Simulation summary

Q: What does GGA-PBE give for Os9Cu [P-3m1]?
A: The density is 20.85 g/cm³, the energy above competing phases is 40 meV/atom, the cohesive energy is 7.88 eV/atom and the states at Fermi level is 0.63 per eV per atom.

Task: estimate the r²SCAN result for ZnNi2Sc [Fm-3m].
Answer: volume 13 Å³ per atom

Task: estimate the SevenNet-l3i5+D3(BJ) (machine-learned potential) result for Janus SnSSe [P3m1] (+2% biaxial strain in the (0001) plane).
Answer: lowest optical phonon at the zone centre (negative if imaginary) 116.2 cm⁻¹

Q: What does LDA give for an atomically thin sheet of HfSSe [P3m1] (thickness of 3 layers)?
A: The cleavage energy is 0.2 J/m².